First-principles data

With r²SCAN+rVV10 shifted to the HSE06 gap, we obtain for CsPuSiS₄ (space group P-1, triclinic) a photon energy hν at the 1 per micron onset of direct absorption of 2.93 eV, a calculated excess of the optical onset over the energy gap of 0.01 eV, a photon energy hν at the 10 per micron onset of direct absorption of 4.58 eV, an α at 589 nm (direct transitions only) of 0.00 per μm and a limiting efficiency of a 0.5-micrometre-thick solar cell based on the direct absorption spectrum of 5.1 %. With r²SCAN+rVV10 shifted to the HSE06 gap, we obtain for Rb₃TaPoSe₃ (space group R3m, rhombohedral) a photon energy hν at the 1 per micron onset of direct absorption of 2.77 eV, a calculated excess of the optical onset over the energy gap of 0.00 eV, a photon energy hν at the 10 per micron onset of direct absorption of 2.94 eV, an α at 589 nm (direct transitions only) of 0.00 per μm and a limiting efficiency of a 0.5-micrometre-thick solar cell based on the direct absorption spectrum of 7.5 %. With r²SCAN shifted to the HSE06 gap, we obtain for CsMgAcF6 (space group Imma) a photon energy hν at the 1 per micron onset of direct absorption of 8.40 eV, a calculated excess of the optical onset over the energy gap of 0.12 eV, a photon energy hν at the 10 per micron onset of direct absorption of 9.73 eV, an α at 589 nm (direct transitions only) of 0.00 per μm and a limiting efficiency of a 0.5-micrometre-thick solar cell based on the direct absorption spectrum of 0.0 %. Calculations on K₂Ce₂US₆ (space group C2/m, monoclinic) with r²SCAN+rVV10 shifted to the HSE06 gap yield a photon energy hν at the 1 per micron onset of direct absorption of 2.85 eV, a calculated excess of the optical onset over the energy gap of 0.00 eV, a photon energy hν at the 10 per micron onset of direct absorption of 2.85 eV, an α at 589 nm (direct transitions only) of 0.00 per μm and a limiting efficiency of a 0.5-micrometre-thick solar cell based on the direct absorption spectrum of 3.9 %.